Na2Ti3O7-type Ti3Li2O7 was studied in r2SCAN meta-GGA, where its phonon entropy Sph(50 K) equals 6 J/(mol K), its phonon entropy Sph(100 K) equals 32 J/(mol K), its phonon entropy Sph(200 K) equals 113 J/(mol K), its phonon entropy Sph(298 K) equals 190 J/(mol K), its phonon entropy Sph(600 K) equals 365 J/(mol K) and its phonon entropy Sph(1000 K) equals 510 J/(mol K).
Within PBEsol+DMFT, Sn4AuNi2 (space group #166) (external pressure of 2.5 GPa) is found to have a coefficient of the T-linear term in the electronic heat capacity of 6.405 mJ/(mol K²).
chalcopyrite BeSiN2 (space group #122) was studied in r2SCAN meta-GGA, where its minimum optical phonon frequency ω_min at the Γ point (imaginary modes negative) equals 457.1 1/cm, its mean linear expansion coefficient α at 300 K equals 3.086 ppm/°C, its average Grüneisen parameter at 300 K equals 0.870, its Cp (300 K) equals 50.56 J/(mol K) and its third-law entropy at 298.15 K equals 28.156 J/(mol K).
Au4Rh5 (space group #139) was studied in PBEsol+DMFT, where its coefficient of the T-linear term in the electronic heat capacity equals 55.287 mJ/(mol K²).
Within r2SCAN meta-GGA, AlAgCu (space group #11) is found to have a hull distance of 86 meV atom⁻¹, a cohesive energy (E_coh) of 3.53 eV atom⁻¹, a DOS at the Fermi level of 0.27 per eV per atom, a bare Sommerfeld coefficient of 1.89 mJ/(mol K²) and a mass density of 7.59 g cm⁻³.
Within PBEsol+DMFT at 600 K with a fixed double counting, Mn12Ti12C5 (space group #216) (double counting: fixed, bands: pbesol, kelvin: 600) is found to have a DMFT magnetic-ion character of the band-edge states (lesser of the two edge values, 0 if there is no gap or a broad band defines it) of 0.00 % and an electronic heat capacity coefficient by DMFT of 220 mJ/(mol K²).
Within PBEsol+DMFT, FeY8Sb3Te3Se (space group #166) is found to have a coefficient of the T-linear term in the electronic heat capacity of 25.86 mJ/(mol K²).
HfVGe (space group P4/nmm) was studied in r2SCAN meta-GGA, where its phonon entropy Sph(50 K) equals 6.3 J/(mol K), its phonon entropy Sph(100 K) equals 25.8 J/(mol K), its phonon entropy Sph(200 K) equals 63.0 J/(mol K), its phonon entropy Sph(298 K) equals 89.4 J/(mol K), its phonon entropy Sph(600 K) equals 139.5 J/(mol K) and its phonon entropy Sph(1000 K) equals 177.3 J/(mol K).
Al12CoFe (space group #38) was studied in r2SCAN meta-GGA, where its hull distance equals 31 meV atom⁻¹, its cohesive energy (E_coh) equals 3.90 eV atom⁻¹, its DOS at the Fermi level equals 0.33 per eV per atom, its bare Sommerfeld coefficient equals 10.8 mJ/(mol K²) and its mass density equals 3.55 g cm⁻³.
SnAuNd (space group #186) was studied in r2SCAN meta-GGA (remark: 4f levels left out), where its hull distance equals 22 meV atom⁻¹, its DOS at the Fermi level equals 0.14 per eV per atom, its bare Sommerfeld coefficient equals 1.02 mJ/(mol K²), its mass density equals 10.18 g cm⁻³ and its formation energy per atom including spin-orbit coupling equals -0.927 eV atom⁻¹.
InNi2U2 (space group #127) was studied in r2SCAN meta-GGA, where its hull distance equals 98 meV atom⁻¹, its cohesive energy (E_coh) equals 4.72 eV atom⁻¹, its DOS at the Fermi level equals 0.89 per eV per atom, its bare Sommerfeld coefficient equals 10.50 mJ/(mol K²), its mass density equals 11.94 g cm⁻³ and its formation energy per atom including spin-orbit coupling equals -0.229 eV atom⁻¹.
Within r2SCAN meta-GGA, Ga5NiZr (space group #123) is found to have a hull distance of 38 meV atom⁻¹, a cohesive energy (E_coh) of 3.93 eV atom⁻¹, a DOS at the Fermi level of 0.34 per eV per atom, a bare Sommerfeld coefficient of 5.60 mJ/(mol K²) and a mass density of 7.36 g cm⁻³.
Within DFT (PBEsol), BVO4 (space group #141) is found to have a minimum optical phonon frequency ω_min at the Γ point (imaginary modes negative) of 136.8 1/cm, a mean linear expansion coefficient α at 300 K of 3.963 ppm/°C, a CTE perpendicular to c at 300 K of 4.282 ppm/°C, a linear expansion coefficient α∥c at 300 K of 3.325 ppm/°C, an average Grüneisen parameter at 300 K of 1.026 and a Cp (300 K) of 89.34 J/(mol K).
Within r²SCAN+rVV10, amorphous Se0.67Ge0.33 (remark: a learned potential made the glass) is found to have a lattice vibrational entropy at 300 K of 4.77 k_B per atom and a zero-point energy of 28.7 meV atom⁻¹.
Within r2SCAN meta-GGA, Pt6RhSc (space group #123) is found to have a hull distance of 47 meV atom⁻¹, a cohesive energy (E_coh) of 5.97 eV atom⁻¹, a DOS at the Fermi level of 0.97 per eV per atom, a bare Sommerfeld coefficient of 18.32 mJ/(mol K²), a mass density of 17.73 g cm⁻³ and a formation energy per atom including spin-orbit coupling of -0.511 eV atom⁻¹.
Within r2SCAN meta-GGA, Pt7Mn (space group #225) is found to have a phonon entropy Sph(50 K) of 40.8 J/(mol K), a phonon entropy Sph(100 K) of 122.4 J/(mol K), a phonon entropy Sph(200 K) of 240.8 J/(mol K), a phonon entropy Sph(298 K) of 316.8 J/(mol K), a phonon entropy Sph(600 K) of 453.6 J/(mol K) and a phonon entropy Sph(1000 K) of 555.2 J/(mol K).
Nd2B5 (space group C2/c) was studied in r2SCAN meta-GGA, where its hull distance equals 0.0 meV atom⁻¹, its DOS at the Fermi level equals 0.25 per eV per atom, its bare Sommerfeld coefficient equals 4.20 mJ/(mol K²), its mass density equals 5.94 g cm⁻³ and its M_tot (excl. 4f) equals 0.20 μB per formula unit.
Ga5Au5Ba2 (space group #38) was studied in r2SCAN meta-GGA, where its hull distance equals 2 meV atom⁻¹, its cohesive energy (E_coh) equals 3.52 eV atom⁻¹, its DOS at the Fermi level equals 0.27 per eV per atom, its bare Sommerfeld coefficient equals 7.8 mJ/(mol K²), its mass density equals 10.25 g cm⁻³ and its formation energy per atom including spin-orbit coupling equals -0.585 eV atom⁻¹.
Na2Se2 (space group #194) was studied in r²SCAN+rVV10, where its CV at 50 K equals 40.0 J/(mol K), its CV at 100 K equals 72.8 J/(mol K), its CV at 200 K equals 91.2 J/(mol K), its CV at 298 K equals 95.6 J/(mol K), its CV at 600 K equals 98.8 J/(mol K) and its CV at 1000 K equals 99.6 J/(mol K).
Within r²SCAN+rVV10, amorphous Si0.74Ba0.26O1.74 (remark: a learned potential made the glass) is found to have a lattice vibrational entropy at 300 K of 2.16 k_B per atom and a zero-point energy of 91.9 meV atom⁻¹.
Within r2SCAN meta-GGA, RuTi4 (space group #166) is found to have a hull distance of 0.0 meV atom⁻¹, a cohesive energy (E_coh) of 5.35 eV atom⁻¹, a DOS at the Fermi level of 0.86 per eV per atom, a bare Sommerfeld coefficient of 10.10 mJ/(mol K²) and a mass density of 6.10 g cm⁻³.
Within r2SCAN meta-GGA, Au5Cr (space group #38) is found to have a hull distance of 38 meV atom⁻¹, a cohesive energy (E_coh) of 3.46 eV atom⁻¹, a DOS at the Fermi level of 0.29 per eV per atom, a bare Sommerfeld coefficient of 4.08 mJ/(mol K²), a mass density of 16.63 g cm⁻³ and a formation energy per atom including spin-orbit coupling of -0.034 eV atom⁻¹.
Zr5SrO11 (space group #63) was studied in r²SCAN, harmonic, at constant volume, where its Cv (r2SCAN, harmonic, T = 298 K) equals 330 J/(mol K).
Within r2SCAN meta-GGA, CuGa2:Pd (1 Pd_Cu per 7 Cu sites) is found to have an excess volume relative to the pure elements of -8.40 %, a ΔHf of -0.1326 eV/atom and a ΔE vs. competing phases of 0.0007 eV/atom.